Calculated properties

orthorhombic LaY2In (Immm); r²SCAN; unit-cell volume: 256.3 Å³; number of formula units Z: 2
hexagonal Pd4GeSn (P-6m2); SevenNet-l3i5 (machine-learned potential); unit-cell volume: 98.40 Å³; number of formula units Z: 1